KBH4 in #186; GGA-PBE; unit cell volume: 171.0 Å³; number of formula units Z: 2
rutile WO2 in #136; GGA-PBEsol; unit cell volume (Z = 2): 65.57 Å³
Rh3NiAl4 in P4/mmm; r²SCAN; unit cell volume: 102.9 Å³; number of formula units Z: 1
C3H3N7S3 in #2; r²SCAN+D3(BJ); unit cell volume: 432.8 Å³; number of formula units Z: 2
L12 PtNi3; r²SCAN; unit cell volume: 47.56 Å³; number of atoms in the cell: 4; volume per atom: 11.89 Å³
δ-Ni2Si; GGA-PBE; unit cell volume: 132.1 Å³; number of formula units Z: 4
TlPbLaF6 in P-6; r²SCAN; unit cell volume: 146.6 Å³; number of atoms in the cell: 9
SrTi3Au5 in P21/m; r²SCAN; unit cell volume (18 atoms): 362.0 Å³
Ba2NiSi2 in Cmcm; r²SCAN; unit cell volume: 531.8 Å³; number of formula units Z: 4; volume per atom: 26.59 Å³
BiSr2TlO5 in #71; LAK; unit cell volume: 318.9 Å³; number of formula units Z: 2
PbHf3 in #221; r²SCAN; unit cell volume: 88.06 Å³; number of formula units Z: 1
Eu2SeTe in P4/mmm; GGA-PBEsol; unit cell volume: 118.4 Å³; number of formula units Z: 1
AlZr3C in #63; r²SCAN; unit cell volume (Z = 4): 364.0 Å³; volume per atom: 18.20 Å³
Sn2Si3C5 in #160; rev-vdW-DF2; unit cell volume (hexagonal axes): 399.8 Å³; number of formula units Z: 3
wolframite-type NiMoO4 in P2/c; HSE; unit cell volume: 126.8 Å³; number of formula units Z: 2
PdBaSbO6 in #149; r²SCAN+rVV10; unit cell volume (Z = 1): 137.8 Å³
SnGe3C4 in #166; GGA-PBE; unit cell volume (hexagonal axes): 661.4 Å³; number of formula units Z: 6
SnCuPdAg in #119; HSEsol; unit cell volume: 126.1 Å³; number of atoms in the cell: 8; volume per atom: 15.76 Å³
GaPbO3 in P-31m; GGA-PBEsol; unit cell volume: 159.4 Å³; number of formula units Z: 2
3C-SiC in #216; DFT-LDA; unit cell volume: 80.59 Å³; number of atoms in the cell: 8; volume per atom: 10.07 Å³
Ge8SSe3Te4 in R-3m; GGA-PBEsol; unit cell volume (hexagonal axes): 1119 Å³; number of atoms in the cell: 48
RbTl3Cr2Cl9 in P-3m1; r²SCAN+U+rVV10; unit cell volume: 433.2 Å³; number of atoms in the cell: 15
As in #123; r²SCAN+D3(BJ); unit cell volume (1 atom): 19.44 Å³; volume per atom: 19.44 Å³
NbInPb2O6 in #38; GGA-PBE; unit cell volume (Z = 2): 305.9 Å³
Be2Ac2SiO7 in #113; r²SCAN; unit cell volume (24 atoms): 302.6 Å³; volume per atom: 12.61 Å³
W2PtNi in C2/m; MACE-MPA-0 (machine-learned potential); unit cell volume (8 atoms): 117.4 Å³
Mn2Al in Cmcm; r²SCAN; unit cell volume: 170.2 Å³; number of atoms in the cell: 12; volume per atom: 14.18 Å³
IrSc2Sr3O9 in #164; r²SCAN; unit cell volume: 196.6 Å³; number of atoms in the cell: 15
Mg2Cu2Li2PH4Cl9 in #1; r²SCAN; unit cell volume: 374.4 Å³; number of formula units Z: 1
Ta2O5 in #59; MACE-MPA-0 (machine-learned potential) (remark: doubtful); unit cell volume (Z = 2): 198.8 Å³; volume per atom: 14.20 Å³
NiCoScB2 in #119; SevenNet-0 (machine-learned potential); unit cell volume (10 atoms): 102.7 Å³; volume per atom: 10.27 Å³
Cu3Au-type SnPt3; HSE; unit cell volume (4 atoms): 64.70 Å³; volume per atom: 16.17 Å³